Calculated properties

rhombohedral YRhH6 in R-3m / PBEsol / cell volume V (hexagonal axes) 188.8 Å³ / number of formula units Z 3 / volume per atom 7.865 Å³
cubic GeO in P2_13 / PET-OMat-S (machine-learned potential) / unit cell volume (Z = 4) 121.0 Å³
orthorhombic Pb2BeZnSe4 in Pmmm / PBEsol / unit-cell volume (Z = 1) 187.5 Å³
tetragonal Ti2NbSi2 in P4/mbm / MS-PBEl / unit cell volume 154.3 Å³ / number of formula units Z 2 / volume per atom 15.43 Å³
tetragonal PrThAsTe in P4/mmm / r2SCAN+rVV10 / cell volume (Z = 1) 118.0 Å³
rhombohedral Ba6Pt5O15 in R32 / r2SCAN / cell volume V (hexagonal axes, Z = 3) 1222 Å³
tetragonal LaMn2AlGaC in P4mm / SevenNet-0 (machine-learned potential) / cell volume V 90.80 Å³ / number of atoms in the cell 6 / volume per atom 15.13 Å³
tetragonal RhCu4Al5 in P4/mmm / PBEsol / unit cell volume (10 atoms) 129.9 Å³
cubic Rb3As in Fm-3m / MS0 / volume of the unit cell 619.3 Å³ / number of atoms in the cell 16 / volume per atom 38.71 Å³
orthorhombic Mg4SSeTe2 in Aem2 / PET-OMAD-S (machine-learned potential) / volume of the unit cell 909.5 Å³ / number of formula units Z 4
Hg5ZnP2BiAs in Amm2 / PBEsol (remark: doubtful) / conventional cell volume 494.7 Å³ / number of formula units Z 2 / volume per atom 24.73 Å³
orthorhombic Rb2Na2Mg3CdBi4 in Fmm2 / r2SCAN / unit cell volume 1630 Å³ / number of formula units Z 4